Computed values

Calculations on Ag5 Bi2 F12 (C2/m) with DFT (r2SCAN) yield an effective valence band density of states (300 K) of 4.3e+20 cm^-3, an energy separation to the next valence band of the same spin of 0.13 eV and an E$_{VBM}$ − E$_{VBM}$(opposite spin) of 0.12 eV. Calculations on TaNi2Al (Immm) with EAM (force field) yield a mean atomic volume of 14 Å³/atom. Calculations on Al4SiC4 (P63mc) with diffusion Monte Carlo on cohesion (with LDA's fixed nodes) yield an E$_{coh}$ (DMC) of 5.68 eV atom⁻¹. Calculations on K in an interstitial position in α-quartz silicon dioxide (P3$_{2}$21) with hybrid DFT (HSE06) (remark: the host may rearrange around K_i(-1)) yield a metastable (−1/0) charge transition level above the VBM of 5.69 eV and a metastable (−1/0) charge transition level below the CBM of 2.09 eV. Calculations on the (110) surface of Pb3SnS2Se2 (P4/mmm) (6.0 Å film) with DFT-PBEsol yield a CBM depth below vacuum of 3.0 eV. With DD-RSH-CAM, we obtain for a vacancy on the S sublattice in Cd2 S1 Se1 (P-4m2) a (0/+2) charge transition level above the VBM of 1.62 eV and a (0/+2) charge transition level below the CBM of 0.65 eV. Calculations on the (100) surface plane of Cr1 S3 Y1 (Pnma) (outermost layer 2 S, subsurface Y) with DFT (r2SCAN) yield a surface energy γ of 0.9 J/m2. Calculations on La1 Se3 Yb1 (Cmcm) with r²SCAN+rVV10 yield an imaginary part of the interband dielectric function at 0.5 eV of 22, an imaginary part of the interband dielectric function at 0.75 eV of 7.6, an imaginary part of the interband dielectric function at 1 eV of 2.8, an imaginary part of the interband dielectric function at 1.25 eV of 3.1, an imaginary part of the interband dielectric function at 1.5 eV of 1.8 and an imaginary part of the interband dielectric function at 2 eV of 1.5. With DFT (r2SCAN), we obtain for Ag1 Ga3 La2 (P3m1) a B$_{0}$ of 66 GPa. With DFT-PBEsol, we obtain for Cs2 S3 Te1 Y2 (P3m1) an effective mass of electrons of 0.48 mₑ. With DFT (r2SCAN), we obtain for delafossite copper scandium oxide (R-3m) a rigidity modulus of 49 GPa and an E of 134 GPa. With r²SCAN+rVV10, we obtain for Au2 Se1 (P4/nmm) a vibrational contribution to the free energy at 50 K of 17 meV/atom, a vibrational contribution to the free energy at 100 K of 8 meV/atom, a vibrational contribution to the free energy at 200 K of -25 meV/atom, a vibrational contribution to the free energy at 298 K of -70 meV/atom, a vibrational contribution to the free energy at 600 K of -251 meV/atom and a vibrational contribution to the free energy at 1000 K of -551 meV/atom.